First-principles data

With PBE+D3, we obtain for C15 Co2Hf (Fd-3m) a site-resolved spin magnetic moment of Hf of 0.09 Bohr magnetons and a site-resolved spin magnetic moment of Co of 0.58 Bohr magnetons.